crystal; space group; method; perceptual lightness L*; a* coordinate in CIELAB color space; CIELAB b*; C*
Ni5YGe2; Immm; DFT (r2SCAN); 80; 1; 5; 5
In2Zr4CP; P-3m1; DFT (r2SCAN); 76; -2; 1; 2
Au5Ag5Pd2; C2/m; DFT (r2SCAN); 83; 1; 9; 9
RuAgSn4; I4/mcm; DFT (r2SCAN); 79; -1; -1; 2